Computed values

We ran r²SCAN on Nb2VCo3 in P63/mmc and found that its maximum ρλ over the transport axes is 15.5 ×10⁻¹⁶ Ω m² and its charge-current spin polarization P$_{j}$ is 5 %. We ran LDA on trigonal GaBP$_{2}$ in P3m1 (+1.6% biaxial strain in the (11-20) plane, other dimensions held) and found that its elastic strain energy is 7.234 meV/atom and its average in-plane normal stress (+ tensile, − compressive) is 4.677 GPa.